{"formula": "MgPdF6", "sg": "R-3", "case": "at T = 300 K", "xc": "r²SCAN", "lattice thermal conductivity (k_L) [W/mK]": 10, "phonon thermal conductivity of the isotopically pure crystal [W/mK]": 10, "polycrystalline lattice thermal conductivity (100 nm grain size) [W/mK]": 7.2, "lattice component of thermal diffusivity [mm²/s]": 3.8, "isochoric volumetric heat capacity [MJ/(m³ K)]": 2.76, "heat-capacity-weighted mean anharmonic linewidth relative to frequency (%)": 1.8}
{"formula": "BaPtF", "sg": "R-3m", "case": "at T = 600 K", "xc": "r²SCAN", "lattice thermal conductivity (k_L) [W/mK]": 3.0, "phonon thermal conductivity of the isotopically pure crystal [W/mK]": 3.0, "polycrystalline lattice thermal conductivity (100 nm grain size) [W/mK]": 2.2, "lattice component of thermal diffusivity [mm²/s]": 1.7, "isochoric volumetric heat capacity [MJ/(m³ K)]": 1.77, "heat-capacity-weighted mean anharmonic linewidth relative to frequency (%)": 5.9}